TbCu4Au in F-43m, (100) surface, ending in Tb over 2 Cu by r²SCAN -> WF 2.71 eV
Nb2NiSi2 in Immm, (110) surface, no spin by r²SCAN -> WF 4.68 eV